First-principles data

r²SCAN with HSE06 band edges run on In2S3 in I41/amd, Sn on In's site, site 8c at 0 0 0 (remark: further charges may be stable) finished: number of unpaired electrons per defect of charge +1 = 0.00, number of unpaired electrons per defect of charge 0 = 1
LC-ωPBE run on LiInS2 in Pna21, on the r2SCAN structure finished: computed Eg^dir = 8.26 eV; vs measured: band gap = 3.57 eV (orthorhombic)
r2SCAN run on NaSrRhF6 in P312, trigonal, neutral F vacancy, 27-atom cell, chemical potentials of the pure elements finished: E_form = 4.5 eV
PBEsol run on AgVO2(IO3)2 in Pccn, orthorhombic finished: lattice parameter a = 10.483 Å, b lattice parameter = 17.894 Å, cell parameter along the c axis = 13.927 Å
r²SCAN with HSE06 band edges run on Lu3Nb electrode on HfO2 (remark: a learned potential made the glass; doubtful) finished: p-type Schottky barrier = 4.616 eV
LAK run on TaW2Nb in F-43m, on the lattice of TaW2Mo (remark: doubtful) finished: average Fermi velocity = 6.552 10⁵ m/s
r2SCAN run on Y3GeSe2 in P-3m1, trigonal finished: reflectivity for light of wavelength 450 nm = 32 %, reflectivity for light of wavelength 550 nm = 33 %, reflectivity for light of wavelength 633 nm = 34 %, reflectivity for light of wavelength 650 nm = 33 %
r2SCAN run on Sr2Ca3Rh2 in C2/m, monoclinic finished: formation energy from the elements = -0.2 eV per atom
MACE-MPA-0 (machine-learned potential) run on ordered Hg0.5Zn0.5S0.5Te0.5 in R3m, rhombohedral finished: shear modulus (VRH average) = 15.69 GPa, aggregate Young's modulus Y (VRH) = 41.90 GPa, second-order elastic constant C11 = 62.57 GPa, second-order elastic constant C12 = 30.31 GPa, second-order elastic constant C13 = 27.85 GPa, second-order elastic constant C33 = 88.02 GPa
r²SCAN+D3(BJ) run on GaCl in C2/m, +3.6% shear strain between [100] and [010] finished: E_strained − E_unstrained = 1.628 meV per atom, shearing stress = 0.535 GPa
r2SCAN run on CoRu4Ir4 in I4/mmm, tetragonal finished: DOS at the Fermi level = 0.89 per eV per atom
r²SCAN+rVV10 run on film of CaCl2(010) [Pnnm] on B6P(10-11) [R-3m], coincidence cell 2 finished: interfacial work of separation = 0.641 J/m², d_min (film–substrate) = 1.89 Å, interfacial dipole = -1.02 eV
r²SCAN+rVV10 run on FeC6N2H4Br2 in Pmc21 finished: electric field gradient Vzz at Fe = 19.7 ×10²¹ V/m², quadrupole asymmetry parameter for iron = 0.45
HSE06 run on MgTeS3 in R3c finished: computed band gap = 1.2 eV
HSE06 run on Ag6CdGa in P4/mmm, tetragonal finished: formation energy from the elements = 0.0 eV per atom
r²SCAN+rVV10 run on Ag2PbNpBr8 in P-1, triclinic finished: hole effective density of states (Nv) at 300 K = 3.4e+19 cm⁻³, separation of the two highest valence bands in the VBM spin channel = 0.34 eV, depth of the opposite-spin valence-band top below the VBM = 0.13 eV